{"compound": "B3AlN2P2", "space_group": "P3m1", "method": "PET-OMat-S (machine-learned potential)", "conventional cell volume [Å³]": 81.99, "number of formula units Z": 1, "volume per atom [Å³]": 10.25}
{"compound": "PtSiS", "space_group": "Pca21", "method": "DFT-PBEsol", "conventional cell volume (12 atoms) [Å³]": 191.9, "volume per atom [Å³]": 15.99}
{"compound": "WNbS3Te", "space_group": "P3m1", "method": "r2SCAN+D3(BJ)", "conventional cell volume [Å³]": 121.7, "number of formula units Z": 1}
{"compound": "LuFCl2", "space_group": "C2/c", "method": "DFT-r2SCAN", "conventional cell volume [Å³]": 311.9, "number of formula units Z": 4, "volume per atom [Å³]": 19.49}
{"compound": "La2GaGe2", "space_group": "Cmcm", "method": "DFT (LDA)", "conventional cell volume [Å³]": 468.4, "number of formula units Z": 4}
{"compound": "Pd-Ag compound PdAg2", "space_group": "C2/m", "method": "EAM (force field)", "conventional cell volume (Z = 4) [Å³]": 193.8}
{"compound": "Nb2RhSi2", "space_group": "P4/mbm", "method": "PET-OMat-S (machine-learned potential)", "conventional cell volume [Å³]": 151.9, "number of atoms in the cell": 10}
{"compound": "palladium silicide (PdSi)", "space_group": "P4/nmm", "method": "TM", "conventional cell volume (Z = 2) [Å³]": 55.53, "volume per atom [Å³]": 13.88}
{"compound": "Au-Ag compound AuAg8", "space_group": "I4/mmm", "method": "DFT-PBEsol", "conventional cell volume [Å³]": 300.3, "number of atoms in the cell": 18}
{"compound": "barium rhodium germanide (BaRh4Ge6)", "space_group": "I-42m", "method": "DFT-r2SCAN", "conventional cell volume (Z = 2) [Å³]": 404.6}
{"compound": "molybdenum chloride (MoCl2)", "space_group": "C2/m", "method": "r2SCAN+U+rVV10", "conventional cell volume (Z = 4) [Å³]": 306.8}
{"compound": "MnP-type WP", "space_group": "Pnma", "method": "DFT-PBE", "conventional cell volume [Å³]": 117.1, "number of atoms in the cell": 8, "volume per atom [Å³]": 14.63}
{"compound": "nickel tin antimonide (Ni3Sn2Sb2)", "space_group": "C2/m", "method": "DFT-PBEsol", "conventional cell volume [Å³]": 248.8, "number of atoms in the cell": 14}
{"compound": "rubidium gallium hydride (RbGaH4)", "space_group": "I-4m2", "method": "DFT-PBEsol", "conventional cell volume [Å³]": 196.8, "number of atoms in the cell": 12, "volume per atom [Å³]": 16.40}
{"compound": "lithium cadmium hydride (LiCdH2)", "space_group": "P4/mmm", "method": "r2SCAN+D3(BJ)", "conventional cell volume [Å³]": 45.96, "number of formula units Z": 1}
{"compound": "tistarite (Ti2O3)", "method": "GFN1-xTB (tight binding)", "conventional cell volume (hexagonal axes) [Å³]": 283.6, "number of formula units Z": 6}
{"compound": "Li3IrAl4", "space_group": "R3m", "method": "DFT-r2SCAN", "conventional cell volume (hexagonal axes, Z = 3) [Å³]": 348.0, "volume per atom [Å³]": 14.50}
{"compound": "MgZn2Cd3S2Se4", "space_group": "Cm", "method": "PET-OMAD-S (machine-learned potential)", "conventional cell volume (24 atoms) [Å³]": 590.4}
{"compound": "Bi2Se3", "space_group": "C2/m", "method": "r2SCAN+rVV10", "conventional cell volume (20 atoms) [Å³]": 575.6}
{"compound": "ThCrS3", "space_group": "Pnma", "method": "DFT-r2SCAN", "remark": "not the ground state; doubtful", "conventional cell volume (Z = 4) [Å³]": 417.5}
{"compound": "cesium rubidium palladium chloride (CsRb2PdCl5)", "space_group": "P4/mbm", "method": "r2SCAN+rVV10", "conventional cell volume [Å³]": 552.1, "number of formula units Z": 2}
{"compound": "GeSi3O8", "space_group": "P3", "method": "PET-OMAD-S (machine-learned potential)", "conventional cell volume (12 atoms) [Å³]": 195.7}
{"compound": "SnSi2Ge3C6", "space_group": "Cm", "method": "PET-OMAD-S (machine-learned potential)", "conventional cell volume [Å³]": 287.9, "number of atoms in the cell": 24}
{"compound": "lithium cadmium gallium sulfide (LiCd2GaS4)", "space_group": "I-42m", "method": "DFT (LDA)", "conventional cell volume [Å³]": 344.4, "number of formula units Z": 2}